Q: What does DFT-PBEsol give for Ga2 In2 N5 Sb1 (R3m)?
A: The E_f is 0.1 eV per atom.

Q: What does DFT-HSE06 give for the (010) facet of Ba1 F2 Mn1 O4 P1 (P2_1/c) (O-terminated, with Ba beneath, from the bulk band edges)?
A: The E_vac − E_CBM is 2.9 eV.

Task: estimate the DFT-r2SCAN result for thulium deposited on cadmium selenide (10-10).
Answer: interface energy -2.60 J/m²

Task: estimate the DFT-r2SCAN result for Ge1 Li2 S4 Zn1 (Aem2) (remark: doubtful).
Answer: electron band mass 0.79 mₑ

Task: estimate the DFT-r2SCAN result for the (100) facet of kesterite Ag2FeSnS4.
Answer: surface IP 5.8 eV

Task: estimate the r²SCAN+rVV10 result for beta-oxalic acid (C2H2O4).
Answer: mh* (∥ a) 0.70 mₑ, effective hole mass parallel to b 7.4 mₑ and hole effective mass perpendicular to the ab plane 12 mₑ

Q: What does SevenNet-l3i5+D3(BJ) (machine-learned potential) give for a neutral Se vacancy (site 2 of 2) in Cd6SSe5 (P31m) (36-atom cell, from the pure elements)?
A: The E_f is 2.8 eV.

Q: What does PBEsol+D3(BJ) give for Ag1 Ba1 La1 S3 (Cmcm)?
A: The electron band mass is 0.86 mₑ.

Q: What does r²SCAN+U+rVV10 give for CsYMnCl6 (P312)?
A: The electric field gradient Vzz at Mn is -0.36 ×10²¹ V/m², the EFG asymmetry parameter η at the Mn site is 0.00, the modulus of the manganese nuclear quadrupole coupling e²Qq/h is 2.87 MHz, the highest zero-field quadrupole resonance frequency of the Mn nuclei is 0.860 MHz, the electric field gradient Vzz at Cl is -4.47 ×10²¹ V/m² and the EFG asymmetry parameter η at the Cl site is 0.60.

Q: What does SCAN give for Mg2SeS (Pnma)?
A: The cell volume per atom is 24 Å3/atom.

Q: What does DFT-r2SCAN give for C3 O9 Sc2 (I2_13)?
A: The electric field gradient Vzz at Sc is 4.17 ×10²¹ V/m², the EFG asymmetry parameter η at the Sc site is 0.00, the modulus of the scandium nuclear quadrupole coupling e²Qq/h is 22.2 MHz, the highest zero-field quadrupole resonance frequency of the Sc nuclei is 4.75 MHz, the electric field gradient Vzz at C is 2.72 ×10²¹ V/m² and the EFG asymmetry parameter η at the C site is 0.52.

Q: What does DFT-r2SCAN give for Cd1 F10 Hg4 (I4/m)?
A: The computed lowest direct bandgap including spin-orbit interaction is 1.46 eV.

Task: estimate the DFT-r2SCAN result for Nb2 P5 (Pnma) (remark: metallic, and in good metals electrons carry most of the heat).
Answer: ratio of bulk modulus to shear modulus 1.65, speed of longitudinal sound waves 7.26 km/s, speed of sound (transverse waves) 4.20 km/s, average elastic wave velocity vm 4.66 km/s, Debye characteristic temperature 551 K and minimum lattice thermal conductivity 1.4 W m-1 K-1

Task: estimate the DFT-r2SCAN result for BaTa2N4 (Cc) (remark: signs depend on the cell's orientation).
Answer: clamped-ion electro-optic coefficient r11 -1.96 pm/V, clamped-ion electro-optic coefficient r23 -1.06 pm/V, clamped-ion electro-optic coefficient r42 -1.09 pm/V, clamped-ion electro-optic coefficient r31 0.94 pm/V, clamped-ion electro-optic coefficient r53 0.97 pm/V and clamped-ion electro-optic coefficient r33 0.77 pm/V

Q: What does DFT-r2SCAN give for Ca1 O6 P2 Rb2 (R-3m)?
A: The electric field gradient Vzz at Rb is 4.71 ×10²¹ V/m², the EFG asymmetry parameter η at the Rb site is 0.00, the modulus of the rubidium nuclear quadrupole coupling e²Qq/h is 15.2 MHz, the highest zero-field quadrupole resonance frequency of the Rb nuclei is 7.60 MHz, the electric field gradient Vzz at Ca is 1.10 ×10²¹ V/m² and the EFG asymmetry parameter η at the Ca site is 0.00.

Task: estimate the DFT-r2SCAN result for Co3 Rh1 (P6_3/mmc).
Answer: E_f 0.0 eV per atom

Q: What does PBE0 give for a carbon–molybdenum defect pair (C_O–Mo_In) in c-In2O3 (remark: a level of C_O–Mo_In may be missing)?
A: The (+/3+) CTL above the VBM is 2.29 eV.

Q: What does DFT-r2SCAN give for Ba1 Cu1 Ga6 (P4/mmm)?
A: The Fermi-level DOS projected onto Ba 5d orbitals (per eV per Ba atom) is 0.32, the Fermi-level DOS projected onto Cu 3d orbitals (per eV per Cu atom) is 0.062, the Fermi-level DOS projected onto Ga 4s orbitals (per eV per Ga atom) is 0.044 and the Fermi-level DOS projected onto Ga 4p orbitals (per eV per Ga atom) is 0.20.

Q: What does DFT-r2SCAN give for Ag4 Pd3 Pt1 (Immm)?
A: The absorptive part of the interband relative permittivity at 0.5 eV is 34, the absorptive part of the interband relative permittivity at 0.75 eV is 24, the absorptive part of the interband relative permittivity at 1 eV is 22, the absorptive part of the interband relative permittivity at 1.25 eV is 20, the absorptive part of the interband relative permittivity at 1.5 eV is 18 and the absorptive part of the interband relative permittivity at 2 eV is 14.

Q: What does DFT-r2SCAN give for Ag1 Ga3 Y2 Zn4 (P-4m2)?
A: The absorption cross section per particle volume (C_abs/V) for a small sphere immersed in water, 400 to 700 nm is 16 μm²/μm³ and the absorption cross section per particle volume (C_abs/V) for a small sphere immersed in water, 700 to 1350 nm is 6.2 μm²/μm³.

Q: What does DFT-r2SCAN give for GaTiSbO6 (P42nm)?
A: The Fröhlich α (electrons) is 2.29, the conduction-band polaron binding energy is 197 meV, the polaron effective mass m*p (electron) is 1.8 mₑ, the valence-band Fröhlich constant is 2.58, the polaronic binding energy of a hole is 224 meV and the m* (hole polaron) is 2.6 mₑ.

Q: What does DFT-r2SCAN give for Ag1 O6 Ta1 W1 (Ima2)?
A: The computed band gap is 2.6 eV.

Task: estimate the DFT-r2SCAN result for Ni3Te2 (P21/m) (remark: metallic, and in good metals electrons carry most of the heat).
Answer: ratio of bulk modulus to shear modulus 2.09, speed of longitudinal sound waves 3.93 km/s, speed of sound (transverse waves) 2.12 km/s, average elastic wave velocity vm 2.37 km/s, Debye characteristic temperature 273 K and minimum lattice thermal conductivity 0.68 W m-1 K-1

Q: What does DFT-r2SCAN give for In1 Mn1 Sc1 Te3 (P2_1/m)?
A: The average on-site plus induced spin moment μs per Mn is 4.8 μB.

Task: estimate the r²SCAN+rVV10 result for CaMg2BiAs (P3m1).
Answer: average Ca vibrational frequency ωav 150 1/cm, average Mg vibrational frequency ωav 226 1/cm, average Bi vibrational frequency ωav 79 1/cm and average As vibrational frequency ωav 135 1/cm

Q: What does DFT-r2SCAN give for Au1 La1 Pd1 Y1 (F-43m)?
A: The DOS at the Fermi level is 0.74 per eV per atom.

Task: estimate the DFT-HSE06 result for H1 Nb1 Rh2 Ru1 (P4/mmm).
Answer: computed band gap 0.0 eV

Q: What does DFT-r2SCAN give for Pt3 Si5 Sr2 (Ibam)?
A: The bandwidth of hyperbolic dispersion is 0.00 eV and the average interband ε₂ between 800 and 2500 nm is 38.

Q: What does DFT-r2SCAN give for CsAlSiO4 (Pna21)?
A: The powder SHG coefficient is 0.19 pm/V, the largest nonlinear optical coefficient d with fundamental and second harmonic polarised in the same direction is 0.30 pm/V and the Miller δ is 0.056 pm/V.

Task: estimate the r²SCAN+rVV10 result for La3 Mn1 S6 (Cmc2_1).
Answer: per-axis rms displacement of La atoms from equilibrium at 0 K 0.039 angstrom, per-axis rms displacement of Mn atoms from equilibrium at 0 K 0.049 angstrom and per-axis rms displacement of S atoms from equilibrium at 0 K 0.056 angstrom

Q: What does r²SCAN+rVV10 give for Cu2TeI4 (I4/m)?
A: The energy above hull (E_hull) is 57 meV atom⁻¹, the cohesive energy is 2.49 eV per atom, the D_calc is 5.67 g/cm³ and the formation enthalpy with spin-orbit coupling is -0.114 eV per atom.

Task: estimate the DFT-r2SCAN result for La1 Ni9 Ta2 (R-3m).
Answer: real part of the relative permittivity at 633 nm -12 and imaginary permittivity ε″ at 633 nm 30